Calculated properties

r²SCAN predicts that Y2Pt3Al4Ge (space group No. 115) has a colour CIELAB (L*) of 80, a colour CIELAB (a*) of 0.00, a colour CIELAB (b*) of 9 and a colour CIELAB (C*) of 9.
r²SCAN gives CaNiAl3 (space group P21/m) a colour CIELAB (L*) of 79, a colour CIELAB (a*) of -1, a colour CIELAB (b*) of 3 and a colour CIELAB (C*) of 3.
r²SCAN gives NiPdIn2 (space group Fm-3m) a colour CIELAB (L*) of 76, a colour CIELAB (a*) of -5, a colour CIELAB (b*) of -4 and a colour CIELAB (C*) of 7.
r²SCAN predicts that CaHgSi (space group No. 63) has a colour CIELAB (L*) of 72, a colour CIELAB (a*) of 2, a colour CIELAB (b*) of -3 and a colour CIELAB (C*) of 4.
r²SCAN predicts that TiWIr6 (space group No. 187) has a colour CIELAB (L*) of 81, a colour CIELAB (a*) of 0.00, a colour CIELAB (b*) of -4 and a colour CIELAB (C*) of 4.
r²SCAN predicts that Mg3AuZn2 (space group No. 123) has a colour CIELAB (L*) of 94, a colour CIELAB (a*) of 0.00, a colour CIELAB (b*) of 2 and a colour CIELAB (C*) of 2.
r2SCAN+rVV10 predicts that LaIn2Sb (space group P4/mmm) has a colour CIELAB (L*) of 85, a colour CIELAB (a*) of 4, a colour CIELAB (b*) of 8 and a colour CIELAB (C*) of 9.
r²SCAN gives La2Ga3Al5 (space group No. 72) a colour CIELAB (L*) of 82, a colour CIELAB (a*) of 2, a colour CIELAB (b*) of 0.00 and a colour CIELAB (C*) of 2.